Task: estimate the PET-MAD-S 1.6 (machine-learned potential) result for FNSr₂ (space group R3̄m).
Answer: unit cell volume (hexagonal axes) 228.7 Å³ and number of atoms in the cell 12

Q: What does MACE-MPA-0 (machine-learned potential) give for AlCoRuZr (space group F4̄3m)?
A: The unit cell volume (Z = 4) is 236.7 Å³ and the volume per atom is 14.80 Å³.

Task: estimate the PET-OMAD-S (machine-learned potential) result for MgSc₂Zn (space group P4mm).
Answer: unit cell volume 82.07 Å³ and number of formula units Z 1

Task: estimate the DFT-r2SCAN result for Ge₂Te₃ (space group P3̄1m).
Answer: unit cell volume (10 atoms) 308.2 Å³ and volume per atom 30.82 Å³

Q: What does DFT-PBE give for double perovskite AgBr₆Cs₂Sb (space group Fm3̄m)?
A: The cell volume V is 1471 Å³ and the number of formula units Z is 4.

Task: estimate the DFT-r2SCAN result for TlFeO2 (space group R-3c).
Answer: volume of the unit cell (hexagonal axes) 766.1 Å³ and number of formula units Z 12

Q: What does PET-OMat-S (machine-learned potential) give for SrCaSn2Te3S (space group Pm)?
A: The unit-cell volume is 266.5 Å³ and the number of formula units Z is 1.

Q: What does DFT-r2SCAN give for Al₁₅C₃₂HfSc₁₇Zr₇ (space group Cm)?
A: The unit cell volume is 1788 Å³ and the number of atoms in the cell is 144.

Q: What does r2SCAN+rVV10 give for CuF₃P₃Ta₂ (space group Cm)?
A: The unit cell volume is 294.2 Å³ and the number of atoms in the cell is 18.

Task: estimate the DFT-r2SCAN result for Au₈GeZn₂ (space group Cm).
Answer: unit-cell volume 382.4 Å³ and number of formula units Z 2

Q: What does r2SCAN+rVV10 give for NdTe₃Ti (space group Pnma)?
A: The unit-cell volume is 1158 Å³ and the number of formula units Z is 8.

Q: What does r2SCAN+rVV10 give for Ba₂P₃Zn₂ (space group C2/m)?
A: The conventional cell volume is 679.8 Å³, the number of formula units Z is 4 and the volume per atom is 24.28 Å³.

Task: estimate the DFT-HSE06 result for Ag₃Hg₂In₃Se₈ (space group P4̄).
Answer: volume of the conventional unit cell 457.0 Å³, number of atoms in the cell 16 and volume per atom 28.56 Å³

Q: What does DFT-PBE give for S₂Ti (space group Pnma)?
A: The cell volume is 191.6 Å³ and the number of atoms in the cell is 12.

Q: What does DFT-r2SCAN give for CuIr₇ (space group Fm3̄m)?
A: The unit cell volume (Z = 4) is 447.3 Å³.

Task: estimate the r2SCAN+D3(BJ) result for Se₆TiZr₂ (space group C2/m).
Answer: cell volume V (18 atoms) 438.5 Å³ and volume per atom 24.36 Å³